{"formula": "Ba2SrCa", "sg": "F-43m, #216", "xc": "PBEsol", "enthalpy of formation [eV atom⁻¹]": 0.02}
{"formula": "MgRu2Si", "sg": "Cmcm, #63", "xc": "r2SCAN", "number of electrons in occupied 4d states per Ru atom": 7.7, "centre of gravity of the occupied Ru 4d states with respect to the Fermi energy [eV]": -2.50, "number of electrons in occupied 3p states per Si atom": 2.7, "centre of gravity of the occupied Si 3p states with respect to the Fermi energy [eV]": -4.30}
{"formula": "Sc2O2Se", "sg": "P-3m1, #164", "xc": "HSE06", "elastic-constant Debye temperature TD [K]": 556.3}
{"formula": "SnIrO4", "sg": "Cmmm, #65", "xc": "r2SCAN", "calculated energy band gap [eV]": 0.00}
{"formula": "Cm2AsSe", "sg": "R-3m, #166", "xc": "r2SCAN+rVV10", "Fermi-level density of states projected onto Cm 6d orbitals (eV⁻¹ per Cm atom)": 0.53, "Fermi-level density of states projected onto Cm 5f orbitals (eV⁻¹ per Cm atom)": 0.19, "As 4s PDOS at EF (states/eV/As atom)": 0.002, "As 4p PDOS at EF (states/eV/As atom)": 0.068, "Se 4p PDOS at EF (states/eV/Se atom)": 0.060}
{"formula": "SeO2", "sg": "P41212", "xc": "r2SCAN shifted to the HSE06 gap", "photon energy at which the direct absorption coefficient reaches 1 μm⁻¹ [eV]": 4.00, "calculated absorption threshold measured from the band-gap energy [eV]": 0.28, "photon energy at which the direct absorption coefficient reaches 10 μm⁻¹ [eV]": 4.29, "absorption coefficient at 589 nm from direct transitions [per μm]": 0.00, "ideal solar cell efficiency for a 0.5 μm thick absorber with direct absorption only [%]": 0.1}
{"formula": "HfAu4", "sg": "I4/m", "xc": "r2SCAN", "r2SCAN resistivity of a square wire of width 8 nm at 300 K [μΩ·cm]": 36.4}
{"formula": "Ra2OBrF", "sg": "P3m1, #156", "xc": "r2SCAN+rVV10", "calculated minimum vertical band gap in the presence of SOC [eV]": 3.01}
{"formula": "ZrO2", "sg": "P42/nmc", "case": "Co on Zr's site", "xc": "DD-RSH-CAM", "remark": "further charges may be stable", "ZPL (e⁻ capture at q = -1) [eV]": 4.15, "relaxation energy E_rel (electron capture, initial charge -1) [eV]": 1.37, "average phonon energy for electron capture in charge state -1 [meV]": 68, "HR factor S, lower limit (e⁻ capture, charge state -1)": 20.2, "classical CC-diagram barrier to nonradiative electron trapping by a defect of charge -1 [eV]": 1.41, "luminescence peak if a centre of charge -1 captures an electron radiatively [eV]": 2.78}
{"formula": "Hf8NiIr3", "sg": "C222, #21", "xc": "r2SCAN", "main component Vzz of the EFG tensor at Ni [×10²¹ V/m²]": 2.78, "Ni-site field-gradient asymmetry parameter": 0.20, "absolute value of the nuclear quadrupole coupling constant of nickel [MHz]": 10.9, "highest NQR transition frequency for Ni [MHz]": 5.48}
{"formula": "LaYRhIr", "sg": "F-43m, #216", "xc": "r2SCAN", "number of electrons in occupied 4d states per Rh atom": 8.4, "centre of gravity of the occupied Rh 4d states with respect to the Fermi energy [eV]": -2.00, "number of electrons in occupied 5d states per Ir atom": 8.0, "centre of gravity of the occupied Ir 5d states with respect to the Fermi energy [eV]": -2.32}
{"formula": "CaTi5O11", "sg": "Pnma", "xc": "r2SCAN", "average electron effective mass [m0]": 4.20}
{"formula": "rock salt neodymium monoantimonide", "case": "electron transport", "xc": "HSE06", "(PF/τ)_max (300 K) [×10¹⁰ W/(m K² s)]": 1.1, "(PF/τ)_max (600 K) [×10¹⁰ W/(m K² s)]": 4.2, "(PF/τ)_max (900 K) [×10¹⁰ W/(m K² s)]": 9.3}
{"formula": "hexagonal MoS2(0001) grown on hexagonal MoTe2(0001)", "xc": "r2SCAN+rVV10", "ideal work of separation [J/m²]": 0.326, "d_min (film–substrate) [Å]": 3.64, "dipole potential step across the interface [eV]": 0.103}
{"formula": "K2MnBr5", "sg": "I4mm, #107", "xc": "r2SCAN+U+rVV10", "hole effective density of states (Nv) at 300 K [cm⁻³]": 1.2e+20, "splitting between the top valence band and the next same-spin band [eV]": 0.05, "ΔE to VB top of opposite spin [eV]": 0.30}
{"formula": "KAgCdS2", "sg": "P2/c", "case": "neutral Cd interstitial, 30-atom cell, from the pure elements", "xc": "LDA", "remark": "doubtful: it includes the strain energy of another functional's geometry", "E_f [eV]": 1.26}
{"formula": "InAlP (56.25% In)/InGaP (37.5% In) heterojunction on a (001) GaAs substrate", "xc": "HSE06 + spin-orbit coupling", "CBO (second layer − the first layer) [eV]": -0.005, "VBO (first layer − the second layer) [eV]": -0.247, "calculated band gap of the first layer [eV]": 2.203, "calculated band gap of the second layer [eV]": 1.951}
{"formula": "Ca2MgPt2", "sg": "Immm, #71", "xc": "r2SCAN", "main component Vzz of the EFG tensor at Ca [×10²¹ V/m²]": -2.40, "Ca-site field-gradient asymmetry parameter": 0.73, "absolute value of the nuclear quadrupole coupling constant of calcium [MHz]": 2.37, "highest NQR transition frequency for Ca [MHz]": 0.480, "main component Vzz of the EFG tensor at Mg [×10²¹ V/m²]": 2.91, "Mg-site field-gradient asymmetry parameter": 0.77}
{"formula": "Fe3W4N8", "sg": "C2/m, #12", "xc": "r2SCAN", "number of electrons in occupied 3d states per Fe atom": 6.2, "centre of gravity of the occupied Fe 3d states with respect to the Fermi energy [eV]": -3.88, "number of electrons in occupied 5d states per W atom": 4.0, "centre of gravity of the occupied W 5d states with respect to the Fermi energy [eV]": -4.14, "number of electrons in occupied 2p states per N atom": 4.2, "centre of gravity of the occupied N 2p states with respect to the Fermi energy [eV]": -4.68}
{"formula": "Mg2HfPd9", "sg": "P4/mmm, #123", "xc": "r2SCAN", "distance between the nearest magnesium and palladium atoms [Å]": 2.77, "distance between the nearest hafnium and palladium atoms [Å]": 2.79, "shortest Pd–Pd bond length [Å]": 2.79}
{"formula": "Rb2BaH4", "sg": "I-42d", "xc": "r2SCAN", "electron effective mass for density of states calculations [m0]": 2.4, "electron effective density of states (Nc) at 300 K [cm⁻³]": 9.3e+19, "spacing of the two lowest CBs [eV]": 0.55, "hole mass [m0]": 2.9, "valence-band density-of-states effective mass [m0]": 5.1, "hole effective density of states (Nv) at 300 K [cm⁻³]": 2.9e+20}
{"formula": "BiGeTe3", "sg": "P-31m", "case": "O on Te's site", "xc": "r2SCAN+rVV10 with HSE06 band edges", "remark": "further charges may be stable", "trap level Et − Ev (0/2−) [eV]": 0.56, "trap depth Ec − Et (0/2−) [eV]": 0.19}
{"formula": "K2FeVS4", "sg": "Fddd", "xc": "r2SCAN+rVV10", "hole effective mass along the a axis [m0]": 4.0}
{"formula": "Cu2CrSiSe4", "sg": "I-42m, #121", "xc": "PBEsol", "calculated energy band gap [eV]": 0.00}
{"formula": "a-Ta21.7Ti5.1Si3O70.3", "xc": "r2SCAN+rVV10", "remark": "a learned potential made the glass", "harmonic lattice specific heat CV at 500 K [kJ/(kg K)]": 0.402, "harmonic lattice specific heat CV at 600 K [kJ/(kg K)]": 0.418}
{"formula": "2H-carborundum", "sg": "P6_3mc, #186", "case": "-1.2% [1-100] uniaxial strain", "experiment": "unstrained SiC (2H, P63mc): band gap 3.3 eV (indirect)", "xc": "HSE03", "calculated energy band gap [eV]": 2.84}
{"formula": "In3B2As5", "sg": "Imm2, #44", "case": "+3% equibiaxial strain in (100)", "xc": "PBEsol", "volume per atom [A^3/atom]": 22.3}
{"formula": "SrNiIrB2", "sg": "I-4m2, #119", "xc": "r2SCAN", "modulus of rigidity [GPa]": 71.3, "tensile modulus [GPa]": 174, "lateral contraction ratio ν": 0.22, "ρ_calc [g cm⁻³]": 8.02, "bulk modulus (K) [GPa]": 98.2, "universal elastic anisotropy (AU)": 0.86}
{"formula": "Mg2Zn2S3Te", "sg": "Amm2, #38", "case": "-2.4% [010] uniaxial strain", "xc": "r2SCAN", "unit cell dimension a [Å]": 4.014, "unit-cell edge length b [Å]": 7.928, "cell parameter along the c axis [Å]": 11.65, "ρ_calc [g cm⁻³]": 3.611, "mean nearest-neighbour (NN) spacing [Å]": 2.417, "distance from zinc to the closest atom in its first coordination shell [Å]": 2.360}
{"formula": "CaSc5", "sg": "Cm, #8", "xc": "r2SCAN", "maximum sphere-projected spin moment [Bohr magnetons]": 0.45}
{"formula": "Ta2W3", "sg": "P4/mmm, #123", "xc": "r2SCAN", "ε″ (interband, 0.5 eV)": 41, "ε″ (interband, 0.75 eV)": 29, "ε″ (interband, 1 eV)": 24, "ε″ (interband, 1.25 eV)": 25, "ε″ (interband, 1.5 eV)": 27, "ε″ (interband, 2 eV)": 18}
{"formula": "LaYNi2B2N2", "sg": "P4mm, #99", "xc": "r2SCAN", "number of electrons in occupied 5d states per La atom": 1.7, "centre of gravity of the occupied La 5d states with respect to the Fermi energy [eV]": -3.73, "number of electrons in occupied 4f states per La atom": 0.2, "centre of gravity of the occupied La 4f states with respect to the Fermi energy [eV]": -2.97, "number of electrons in occupied 4d states per Y atom": 1.6, "centre of gravity of the occupied Y 4d states with respect to the Fermi energy [eV]": -3.55}